DFT results

According to PET-OMat-S (machine-learned potential), Ta2RuRhCo2Al2 (P-4m2) has a conventional cell volume (Z = 1) of 113.7 Å³ and a volume per atom of 14.21 Å³. At the PBE+D3(BJ) level, Pt2SSe3 (P3m1, #156) shows a volume of the unit cell of 114.6 Å³ and a number of formula units Z of 1. According to MACE-MPA-0 (machine-learned potential), PdAg2O2 (Immm, #71) (remark: doubtful: it relaxed to a cell whose proportions differ from the given one's by over 8%) has a conventional cell volume of 144.0 Å³ and a number of formula units Z of 2. According to Stillinger-Weber (force field), ZnCd5Se5Te (Pmm2, #25) has a volume of the conventional unit cell of 333.4 Å³, a number of formula units Z of 1 and a volume per atom of 27.79 Å³. According to r2SCAN+rVV10, CrCsP2SeS6 (C2, #5) has a unit cell volume (Z = 2) of 565.4 Å³. At the r2SCAN+rVV10 level, Tl6Ca2O5 (C2/m) shows a unit cell volume (26 atoms) of 509.3 Å³. At the r²SCAN level, NbZrB2P (P3m1, #156) shows a unit-cell volume (Z = 1) of 62.65 Å³. According to r2SCAN+U, WUO6 (P4, #75) has a unit cell volume of 125.2 Å³ and a number of formula units Z of 1. According to LDA+U, rutile magnesium fluoride (P4_2/mnm, #136) has a cell volume V (Z = 2) of 63.87 Å³ and a volume per atom of 10.65 Å³. According to r²SCAN, Zn2MgBa3O6 (P3_112, #151) has a conventional cell volume (36 atoms) of 606.2 Å³ and a volume per atom of 16.84 Å³. According to PET-OMAD-S (machine-learned potential), WNbSi4 (P4/mmm) has a volume of the conventional unit cell of 83.28 Å³, a number of atoms in the cell of 6 and a volume per atom of 13.88 Å³. According to HSE, Cu2RuPtZn (C2) has a conventional cell volume of 266.7 Å³ and a number of formula units Z of 4.